Computed values

When carbon tetrachloride in #121 is calculated with SevenNet-l3i5+D3(BJ) (machine-learned potential), the cell volume (10 atoms) is 254.4 Å³.
When Ru2 Ta1 Ti1 in #225 is calculated with GGA-PBEsol, the cell volume is 237.1 Å³, the number of atoms in the cell is 16 and the volume per atom is 14.82 Å³.
We ran GGA-PBEsol on Cr1 Ir5 in #65 and found that its cell volume is 163.6 Å³, its number of atoms in the cell is 12 and its volume per atom is 13.63 Å³.
We ran GGA-PBEsol on CaCu5-type LaCo5 and found that its cell volume is 82.50 Å³ and its number of atoms in the cell is 6.
We ran PET-MAD-S 1.6 (machine-learned potential) on thallium aluminum molybdate in #164 and found that its cell volume (Z = 1) is 197.3 Å³ and its volume per atom is 16.44 Å³.
We ran PET-MAD-S 1.6 (machine-learned potential) on CsMgTlF4 in I4mm and found that its cell volume is 247.6 Å³ and its number of formula units Z is 2.
We ran PET-OMat-S (machine-learned potential) on Ti2HfC3 in Immm and found that its cell volume (Z = 2) is 132.5 Å³.
When Cu3 V2 in #139 is calculated with r²SCAN, the cell volume (10 atoms) is 121.4 Å³.
We ran r²SCAN on Al11InP2Sb10 in Amm2 and found that its cell volume is 1358 Å³, its number of formula units Z is 2 and its volume per atom is 28.28 Å³.
We ran GGA-PBEsol on As4 Cd1 Ge1 Si1 Zn1 in #82 and found that its cell volume is 369.6 Å³ and its number of formula units Z is 2.
When NiAu4In in P4/mmm is calculated with OFR2, the cell volume (Z = 1) is 100.2 Å³.
When C1 La5 Se4 in #79 is calculated with SevenNet-0 (machine-learned potential), the cell volume (20 atoms) is 539.5 Å³.
When O4 Ti1 W1 in #113 is calculated with r²SCAN, the cell volume is 130.7 Å³ and the number of formula units Z is 2.
When Hf1 N2 Ti1 Zr2 in #6 is calculated with SevenNet-l3i5 (machine-learned potential), the cell volume is 91.33 Å³, the number of atoms in the cell is 6 and the volume per atom is 15.22 Å³.
We ran SevenNet-0 (machine-learned potential) on BaAg2SnS4 in I222 and found that its cell volume is 416.9 Å³ and its number of atoms in the cell is 16.
When Ge3 Ta1 Ti2 in #13 is calculated with LAK, the cell volume (12 atoms) is 208.6 Å³.
When C4 Cr1 Ti1 V2 in #160 is calculated with GGA-PBEsol, the cell volume (hexagonal axes, Z = 3) is 212.3 Å³ and the volume per atom is 8.846 Å³.
We ran r²SCAN on melilite-type Sr2CoGe2O7 and found that its cell volume is 355.4 Å³ and its number of formula units Z is 2.
We ran MACE-MPA-0 (machine-learned potential) on Ba2TiRuO6 in P4/mmm and found that its cell volume (Z = 1) is 133.0 Å³ and its volume per atom is 13.30 Å³.
We ran GGA-PBEsol on TiIrRhAl in I-4m2 and found that its cell volume (8 atoms) is 111.7 Å³ and its volume per atom is 13.96 Å³.
We ran HSE06+D3 on As2 Ge1 Ra1 in #15 and found that its cell volume is 1797 Å³ and its number of formula units Z is 16.
When Si1 W1 in #129 is calculated with optB88-vdW, the cell volume is 57.44 Å³, the number of atoms in the cell is 4 and the volume per atom is 14.36 Å³.
When Cu4 Ge1 P8 in #88 is calculated with r²SCAN, the cell volume is 859.0 Å³ and the number of formula units Z is 4.
We ran mBEEF on Cs3WO3F3 in R3 and found that its cell volume (hexagonal axes, 30 atoms) is 673.4 Å³.